Na3Y4AgSe4S4 [Cm] / r2SCAN / net moment per formula unit 0.00 μB
Ba3IrO7 (barium iridium oxide) [P4/mbm] / HSE06 / net moment per formula unit 1.00 μB
Lu-Zr-Os compound LuZrOs2 [Fm-3m] / r2SCAN / net moment per formula unit 0.00 μB
CoFCl [P2_1/m] / PBEsol+SOC (remark: another spin order may be lower) / net moment per formula unit 3.00 μB
Fe5Co3Ni2 [P4/mmm] / LDA / net moment per formula unit 19.51 μB
Hg2SiS4 [I-42m] / r²SCAN+rVV10 / net moment per formula unit 0.00 μB
Mo-Pt-Co compound MoPtCo6 [P4/mmm] / PBEsol+SOC (remark: another spin order may be lower) / net moment per formula unit 6.04 μB
Hf3CrN4 (hafnium chromium nitride) [P4/mmm] / WC (remark: another spin order may be lower) / net moment per formula unit 2.69 μB